Computed values

[DFT (r2SCAN)] HfPTe (Immm): modulus of rigidity = 52.2 GPa, elastic modulus (E) = 128 GPa, ν = 0.23, ρ = 8.23 g/cm3, incompressibility K = 77.2 GPa, universal anisotropy factor AU = 0.71